Simulation summary

monoclinic ZrO2 [P21/c], interstitial Ti / DFT-HSE06 / transition level above valence band (+4/+3) 2.42 eV / transition level below conduction band (+4/+3) 2.83 eV / transition level above valence band (+3/+2) 3.17 eV / transition level below conduction band (+3/+2) 2.09 eV / transition level above valence band (+2/+1) 4.05 eV / transition level below conduction band (+2/+1) 1.21 eV
Cs3PO4 [Pnma], temperature: 300 / Boltzmann equation in PET-MAD, on a structure that the potential relaxed and DFT didn't / mean width of the phonons, as a share of their frequency, at 300 K by the Boltzmann equation in a learned potential 15.70 %
Pd4Au2Zn3 [C2/m] / DFT-r2SCAN / nearest neighbours (Pd–Zn) 2.59 Å / nearest neighbours (Au–Zn) 2.62 Å
tetragonal Zr₃SiO₈ [I4̄2m], H interstitial / DD-RSH-CAM / transition level above valence band (+1/-1) 4.97 eV / transition level below conduction band (+1/-1) 1.77 eV
orthorhombic ZnInNS [Pmn2₁] / r2SCAN+rVV10 / bulk modulus 109 GPa
tetragonal MnInAlSe₄ [I4̄], at 300 K / r2SCAN+rVV10 / lattice thermal conductivity 5.1 W/(m K) / isotopically pure lattice thermal conductivity 5.2 W/(m K) / lattice thermal conductivity in 100 nm grains 2.7 W/(m K) / lattice thermal diffusivity 3.5 mm²/s / isochoric heat capacity 1.46 MJ/(m³ K) / heat capacity weighted anharmonic linewidth percent of frequency 1.1
crystalline Ta₃Ru gate on ZrO₂, interfacial oxygen 7 nm⁻² / r2SCAN with HSE06 band edges (remark: a learned potential made the glass; doubtful) / hole barrier 3.606 eV
tetragonal TiPtAu [P4/nmm] / DFT-r2SCAN / volume 16.2 Å³ per atom
tetragonal CaMg₃₀SnO₃₂ [P4/mmm] / DFT-r2SCAN / nearest neighbours (Mg–O) 1.96 Å / nearest neighbours (Ca–O) 2.22 Å / nearest neighbours (Sn–O) 2.30 Å
tetragonal CuHg₂AlSe₄ [I4̄], vacant Cu site, in the growth that favours it most / r2SCAN+rVV10 with HSE06 band edges / formation energy with Fermi level in mid gap 0.23 eV
rhombohedral Sr₂MgRhZn₆ [R3̄m] / DFT-r2SCAN / permittivity at 633 nm (ε1) -12 / permittivity at 633 nm (ε2) 9.8
rhombohedral Ba₂GdSbO₆ [R3̄] / r2SCAN + SOC / spin magnetisation 0.53 T
Ca2Ga2O5 [Ima2], (110) surface, ending in half a plane of Ga over CaO / DFT-r2SCAN / mean surface energy 1.28 J/m² / mean tensile surface stress averaged over directions 0.8 N/m
tetragonal YRh₂Sn [I4/mmm] / DFT-r2SCAN / permittivity at 633 nm (ε1) -0.94 / permittivity at 633 nm (ε2) 19
orthorhombic TaZr₂TiN₂ [Amm2] / mBEEF / volume 14.2 Å³ per atom
monoclinic SrGeSe₃ [P2₁/c] / r2SCAN+rVV10 / nearest neighbours (Ge–Se) 2.34 Å / nearest neighbours (Sr–Se) 3.18 Å
monoclinic KCrZrS₄ [Pm] / DFT-r2SCAN / volume 24.4 Å³ per atom
cubic Cs₂PoBr₆ [Fm3̄m] / r2SCAN+rVV10 / electrons per atom (filled shells, Cs 5p) 6.0 / band centre from the valence band top (filled shells, Cs 5p) -6.58 eV / electrons per atom (filled shells, Po 6p) 2.7 / electrons per atom (filled shells, Br 4p) 5.5 / band centre from the valence band top (filled shells, Br 4p) -1.20 eV
tetragonal Ba₂MgAgAu [P4/nmm] / DFT-r2SCAN / states at Fermi level with spin-orbit coupling 0.67 per eV per atom
orthorhombic Ba₂PdPtIn₄ [Amm2] / DFT-r2SCAN / highest phonon energy 20 meV
monoclinic CaGeBr₄ [C2/m] / DFT-HSE06 / theoretical band gap 3.38 eV
monoclinic Sr₂GeTe₂S₂ [P2₁/m] / HSE06 + SOC / undoped Seebeck coefficient with scattering by density of states (600 K) -207 μV/K / undoped Seebeck coefficient with scattering by density of states (900 K) -199 μV/K
I4/mcm CuAl2(101) on P63/mmc Ti2AlN(0001) / r2SCAN+rVV10 / work of separation 3.84 J/m² / shortest distance across 2.55 Å / contact potential -0.21 eV
monoclinic Y₂ZnGe [P2₁/m] / DFT-r2SCAN / states at the Fermi level 0.61 per eV per atom
C26H31NO3 [P1] / r2SCAN+rVV10 / electrons per atom (filled shells, C 2p) 2.8 / band centre from the valence band top (filled shells, C 2p) -4.40 eV / electrons per atom (filled shells, H 1s) 0.7 / band centre from the valence band top (filled shells, H 1s) -4.90 eV / electrons per atom (filled shells, O 2p) 4.5 / band centre from the valence band top (filled shells, O 2p) -3.40 eV
SnVSbO6 [P42nm] / r2SCAN+U / field gradient Vzz (Sn) 5.82 ×10²¹ V/m² / field gradient's asymmetry (Sn) 0.29 / field gradient Vzz (V) -9.05 ×10²¹ V/m² / field gradient's asymmetry (V) 0.34 / quadrupole coupling size (V) 11.4 MHz / highest NQR line (V) 2.41 MHz
tetragonal LaIrGaN [P4/nmm] / DFT-r2SCAN / plasma frequency 3.14 eV / rms Fermi velocity 4.36 ×10⁵ m/s / resistivity times mean free path 23.0 ×10⁻¹⁶ Ω m² / lowest plasma frequency 2.24 eV / highest plasma frequency 3.51 eV / resistivity times mean free path along best axis 18.7 ×10⁻¹⁶ Ω m²
triclinic C₁₅H₁₉CoO [P1̄] / r2SCAN+rVV10 / mean electron mass 13.00 electron masses
Cs3HoNb2O8 [P-3m1] / DFT-r2SCAN / electron mass (in the ab plane) 0.82 m_e / electron mass (along c) 2.5 m_e
monoclinic RbKCO₃ [C2/c] / DFT-r2SCAN / energy above hull 0.0 meV/atom / cohesive energy 4.86 eV/atom / density 3.12 g/cm³
monoclinic InWO₄ [P2/c], double counting: following, bands: r2scan, kelvin: 600, wavelength: 633 / r2SCAN+DMFT at 600 K with no U on the anions / paramagnet's gap in DMFT's optics 0.0 eV / reflectance at 633 nm by DMFT 10 % / absorption coefficient at 633 nm by DMFT 11.5 per μm / weight of the conductivity under 0.5 eV by DMFT, as a share of the bands' 92 % / solar absorptance of a metal's flat surface by DMFT 68 % / daylight transmittance of a 10 nm film by DMFT 89.9 %
double perovskite Sr₂NdTaO₆ / DFT-r2SCAN / mean on site force constant (Sr) 108 N/m / mean on site force constant (Nd) 234 N/m / mean on site force constant (Ta) 449 N/m / mean on site force constant (O) 168 N/m